First-principles data

We ran r2SCAN meta-GGA on Ti4MoCo5 in P4/mmm, no. 123 and found that its Ti 3d partial density of states at the Fermi level per eV per Ti atom is 0.74, its Mo 4d partial density of states at the Fermi level per eV per Mo atom is 0.81 and its Co 3d partial density of states at the Fermi level per eV per Co atom is 0.20.
When Mg3Ni2Sn in Fd-3m, no. 227 is calculated with r2SCAN meta-GGA, the Ni 3d partial density of states at the Fermi level per eV per Ni atom is 0.60, the Sn 5s partial density of states at the Fermi level per eV per Sn atom is 0.040 and the Sn 5p partial density of states at the Fermi level per eV per Sn atom is 0.66.
We ran r2SCAN meta-GGA on V12GaSi3 in Pmmm, no. 47 and found that its V 3d partial density of states at the Fermi level per eV per V atom is 1.28, its Ga 4s partial density of states at the Fermi level per eV per Ga atom is 0.018, its Ga 4p partial density of states at the Fermi level per eV per Ga atom is 0.33 and its Si 3p partial density of states at the Fermi level per eV per Si atom is 0.19.
We ran r2SCAN meta-GGA on La2Ni4CuP3 in P-4m2, no. 115 and found that its La 5d partial density of states at the Fermi level per eV per La atom is 0.45, its La 4f partial density of states at the Fermi level per eV per La atom is 0.076, its Ni 3d partial density of states at the Fermi level per eV per Ni atom is 0.58, its Cu 3d partial density of states at the Fermi level per eV per Cu atom is 0.10 and its P 3p partial density of states at the Fermi level per eV per P atom is 0.30.
When Ba2EuReO6 in Fm-3m, no. 225 is calculated with r2SCAN meta-GGA, the Ba 5d partial density of states at the Fermi level per eV per Ba atom is 0.071, the Eu 5d partial density of states at the Fermi level per eV per Eu atom is 0.11, the Eu 4f partial density of states at the Fermi level per eV per Eu atom is 1.82, the Re 5d partial density of states at the Fermi level per eV per Re atom is 1.40 and the O 2p partial density of states at the Fermi level per eV per O atom is 0.17.
When Pd2AuSb in P4/mmm, no. 123 is calculated with r2SCAN meta-GGA, the Pd 4d partial density of states at the Fermi level per eV per Pd atom is 0.30, the Au 5d partial density of states at the Fermi level per eV per Au atom is 0.060, the Sb 5s partial density of states at the Fermi level per eV per Sb atom is 0.079 and the Sb 5p partial density of states at the Fermi level per eV per Sb atom is 0.37.
When YCrAl5 in P4/mmm, no. 123 is calculated with r2SCAN meta-GGA, the Y 4d partial density of states at the Fermi level per eV per Y atom is 0.43, the Cr 3d partial density of states at the Fermi level per eV per Cr atom is 0.74 and the Al 3p partial density of states at the Fermi level per eV per Al atom is 0.22.
We ran r2SCAN meta-GGA on CaY2Cu9 in R-3m and found that its Ca 3d partial density of states at the Fermi level per eV per Ca atom is 0.47, its Y 4d partial density of states at the Fermi level per eV per Y atom is 1.19 and its Cu 3d partial density of states at the Fermi level per eV per Cu atom is 0.12.